Calculations on a cubic HfO2(111)/trigonal Ge2Sb2Te5(0001) junction with r2SCAN+rVV10 with HSE06 band edges yield a valence-band offset (HfO2 minus Ge2Sb2Te5) of -2.79 eV and a conduction-band offset (HfO2 minus Ge2Sb2Te5) of 2.31 eV.

Calculations on Lu2SrS4 [Pnma, no. 62] with r2SCAN yield a hull distance of 0.0 meV/atom, an energy of cohesion of 5.60 eV/atom and a mass density of 5.72 g cm⁻³. When Lu2SrS4 (Pnma) is measured, the density is 5.84 g/cm³ (CaFe2O4 type, X-ray density).

With r2SCAN+U, we obtain for a (110) slab of FeZnF4 [Cmmm, no. 65] (F termination above Zn and, on the other side, F termination above Fe) an avg. surface energy γ_s of 0.69 J m-2 and an average of the principal surface stresses (mean of both faces, tension positive) of 1.0 N/m.

Calculations on AlScSr2Se5 [Cmc2_1, no. 36] with r2SCAN+rVV10 yield a calculated band gap of 1.9 eV.

With r2SCAN+rVV10 with HSE06 band edges, we obtain for a tetragonal InGaSb2(001) [zincblende (100)]/tetragonal HgCdTe2(001) [zincblende (100)] junction, lattice match 2 (remark: not checked against measurements) a valence-band offset (InGaSb2 minus HgCdTe2) of 0.31 eV and a conduction-band offset (InGaSb2 minus HgCdTe2) of -0.01 eV.

With r2SCAN, we obtain for RuAm2LiO6 [P2_1/c, no. 14] a formation enthalpy of -2.4 eV/atom.

With HSE06, we obtain for ZnCu2SiSe4 [I-4, no. 82] a V/N of 22 A^3/atom.

With r2SCAN+rVV10, we obtain for Ag2HfTe3 [C2/m] an avg. Bader vol. (Ag) of 21.6 Å3, an avg. Bader vol. (Hf) of 15.1 Å3 and an avg. Bader vol. (Te) of 35.6 Å3.